{"formula": "Zr3CON", "sg": "Imm2, #44", "xc": "r2SCAN", "conventional cell volume (Z = 2) [Å³]": 149.3, "volume per atom [Å³]": 12.44}
{"formula": "Pu2Ni3Al", "sg": "R-3m", "xc": "r2SCAN", "conventional cell volume (hexagonal axes, 18 atoms) [Å³]": 283.5}